Calculated properties

Rh2IrO6 (P42/mnm) / r²SCAN (remark: metallic, and in good metals electrons carry most of the heat) / bulk modulus divided by modulus of rigidity 2.60 / compressional wave velocity 6.90 km s⁻¹ / sound velocity vT (shear mode) 3.48 km s⁻¹ / mean sound speed 3.91 km s⁻¹ / TD 532 K / lower limit of lattice thermal conductivity 1.6 W m-1 K-1
Mg30MnNbO32 (P4/mmm) / r2SCAN+U / average volume per atom 9.5 Å³/atom